DFT results

* Al₆Cu₂Mo₂Ta (Cm): revTPSS unit cell volume 322.0 Å³, number of atoms in the cell 22
* TiIr3SiGe (P-6m2): r2SCAN meta-GGA unit cell volume 86.24 Å³, number of atoms in the cell 6
* AlGaSb₂ (P4̄m2): PET-OMat-S (machine-learned potential) unit cell volume 120.5 Å³, number of formula units Z 1
* CuP₂ (P2₁/c): r2SCAN meta-GGA unit cell volume 191.7 Å³, number of atoms in the cell 12
* HfO₄Zr (Pc): MACE-MPA-0 (machine-learned potential) unit cell volume (12 atoms) 138.5 Å³, volume per atom 11.54 Å³
* NiRh2Te4 (Fd-3m): DFT (PBE) unit cell volume (Z = 8) 1303 Å³
* Nb8Ge (Fmmm): r2SCAN meta-GGA unit cell volume 636.8 Å³, number of atoms in the cell 36, volume per atom 17.69 Å³
* MnTa₁₁ (Cmmm): DFT (PBEsol) unit cell volume 408.3 Å³, number of atoms in the cell 24, volume per atom 17.01 Å³
* AgCdI3 (Cc): DFT-LDA unit cell volume 695.6 Å³, number of formula units Z 4
* Cd3HgZn2Te6 (P3m1): r2SCAN meta-GGA unit cell volume (12 atoms) 396.2 Å³, volume per atom 33.02 Å³
* InPbClI2 (Cmcm): r²SCAN+rVV10 unit cell volume 735.4 Å³, number of atoms in the cell 20, volume per atom 36.77 Å³
* Mo₃S₇TaTe (Pm): optPBE-vdW unit cell volume (Z = 1) 241.4 Å³
* In₂LuNi (Cmcm): AM05 unit cell volume 311.1 Å³, number of atoms in the cell 16
* AuPdV (C2/c): r2SCAN meta-GGA unit cell volume (12 atoms) 186.6 Å³, volume per atom 15.55 Å³
* C₃GeSi (Imm2): GFN1-xTB (tight binding) unit cell volume (20 atoms) 209.6 Å³, volume per atom 10.48 Å³
* Be₃O₃SeZn (Pm): SevenNet-0+D3(BJ) (machine-learned potential) unit cell volume 88.84 Å³, number of formula units Z 1